First-principles data

formula, space group, functional, unit cell volume [Å³], number of atoms in the cell, volume per atom [Å³]
ordered Hf0.5Zr0.5O2, "P2_12_12, No. 18", DFT (PBEsol), 145.4, 12, 12.12